First-principles data

At the GGA-PBEsol level, RbMg₄Sb₃ (P4/mmm) shows a calculated smallest direct gap of 0.988 eV.
According to PBEsol + spin-orbit coupling, Hf₂ZrC₂ (R3̄m) has a phonon energy below which half of the resistivity at 77 K lies of 16 meV.
According to r²SCAN, stannite Cu₂HgGeS₄ has a lowest optical phonon at the zone centre (negative if imaginary) of 44.47 cm⁻¹.
At the revPBE0 level, CdZn₃SeTe₃ (R3m) (at p = 2 GPa) shows a calculated smallest direct gap of 2.566 eV.
At the r²SCAN level, LaRuGe₃ (I4mm) shows a plasma energy of 4.0 eV, a root mean square Fermi speed of 0.55 ×10⁶ m/s, a states of both spins at Fermi level of 0.39 per eV per atom, an electron phonon coupling lambda of 0.37, a transport electron phonon coupling of 0.38 and a phonon energy below which half of the transport coupling lies of 15 meV.
According to HSE06, LiMgBN₂ (I4̄m2) has a volume of 12.6 Å³/atom.
At the r²SCAN level, hexagonal Ga2S3 (P61) shows a largest longitudinal e of 0.07 C/m², a largest longitudinal d of 1.3 pC/N, a largest shear d of 3.4 pC/N, a size of hydrostatic d of 2.6 pC/N, a largest longitudinal g of 13.5 mV m/N and a largest thickness coupling k2 of 0.1 %.
At the HSE06 + spin-orbit coupling level, valence-band holes in double perovskite NaBa₂IO₆ shows a highest power factor over relaxation time (300 K) of 32 ×10¹⁰ W/(m K² s), a highest power factor over relaxation time (600 K) of 47 ×10¹⁰ W/(m K² s) and a highest power factor over relaxation time (900 K) of 50 ×10¹⁰ W/(m K² s).
At the r²SCAN level, Ba in dilute solid solution in body-centered cubic tungsten (remark: it replaces W) shows a heat of solution from its element of 7.49 eV, a heat of solution at saturation of 7.49 eV, a change of volume of 7.4 Å³ per solute atom and a strongest binding with a neighbouring vacancy of 2.44 eV.
According to optB88-vdW, 3R-niobium disulphide has a lowest optical phonon at the zone centre (negative if imaginary) of 207.6 cm⁻¹.
At the DD-RSH-CAM level, the oxygen vacancy in AuAsO₄ (C2/c) (frac. coords [0.18, 0.09, 0.78], Wyckoff symbol 8f) (remark: further charges may be stable) shows a transition level above valence band (0/-1) of 4.35 eV and a transition level below conduction band (0/-1) of 1.30 eV.
At the HSE06 level, ruthenium(IV) oxide (P4₂/mnm) shows a hole mass in the heaviest direction of 1.6 m_e, a hole density of states mass of 1.5 m_e and an effective density of valence states at 300 K of 4.8e+19 per cm³.
According to r2SCAN with HSE06 band edges, the fluorine vacancy in AcSF (P4/nmm) has a transition level above valence band (+1/0) of 2.71 eV and a transition level below conduction band (+1/0) of 0.21 eV.
According to r2SCAN+rVV10, ZnGaAsS (R3m) has a density of 4.78 g/cm³, an energy above competing phases of 41 meV/atom and a cohesive energy of 3.38 eV/atom.
At the HSE06 level, Sc₃Al₂Ga₂N₇ (R3m) shows a formation energy of -1.27 eV/atom.
At the r²SCAN level, ScPd7Si2 (I4/mmm) shows a permittivity at 633 nm (ε1) of 4.1 and a permittivity at 633 nm (ε2) of 27.